First-principles data

anti-Ruddlesden–Popper Ba₄As₂O [I4/mmm, No. 139] by HSE06 + spin-orbit coupling -> undoped conductivity over relaxation time (a, 600 K) 6.8e-05 ×10¹⁸ per Ω m s, undoped conductivity over relaxation time (a, 900 K) 0.0052 ×10¹⁸ per Ω m s, undoped conductivity over relaxation time (c, 600 K) 1.6e-05 ×10¹⁸ per Ω m s, undoped conductivity over relaxation time (c, 900 K) 0.0013 ×10¹⁸ per Ω m s
MgNbNi4 [F-43m] by DFT (r2SCAN) -> states at the Fermi level per eV per atom of its element (Nb 4d) 1.02, states at the Fermi level per eV per atom of its element (Ni 3d) 0.68
Ca₂AsN₃ [Cmce, No. 64] by DFT (r2SCAN) -> mean Bader basin volume (Ca) 12.3 Å³, mean Bader basin volume (As) 9.2 Å³, mean Bader basin volume (N) 16.2 Å³
Fe₂(P₂O₇)Cl₂ [C2, No. 5] by hybrid DFT (HSE06) -> energy of formation -1.95 eV per atom
Sr3Ga3N5 [P-1], (10-1) surface, ending in Sr over Ga by DFT (r2SCAN) -> empty surface states below conduction bottom 0.56 eV, tensile surface stress averaged over directions 1.8 N/m
Rb4HCl2Br [P2/m], -0.5% uniaxial strain along [100] by GW (G0W0@HSE06) -> theoretical band gap 6.34 eV
Cu2Se [P43212] by DFT (r2SCAN) -> energy above hull 64 meV/atom, cohesive energy 3.53 eV/atom, density 6.98 g/cm³ [measured: Cu2Se (phase not stated): cohesive energy = 3.34 eV per atom (heats of formation), density = 6.84 g/cm³ (294 K)]
Ta₃VMo₈ [Immm, No. 71] by DFT (r2SCAN) -> resistivity times mean free path along worst axis 10.6 ×10⁻¹⁶ Ω m²
amorphous Sb34P14Te52 by r²SCAN+rVV10 (remark: a learned potential made the glass; this method failed its lab check; its conductivities tend to be low) -> Allen-Feldman thermal conductivity at 300 K 0.165 W/(m K), thermal diffusivity at 300 K 0.139 mm²/s
CsKBr₂F₂ [I4mm, No. 107] by r²SCAN+rVV10 -> energy of formation -1.97 eV per atom
Rb₂B₂S₅ [Pnma, No. 62] by r²SCAN+rVV10 -> volume 26.7 Å³ per atom
Sr₂Ir₂InSi [P4mm, No. 99], Hf_Sr (9-fold site), 1 out of 8 by DFT (PBEsol) -> substitution energy 0.52 eV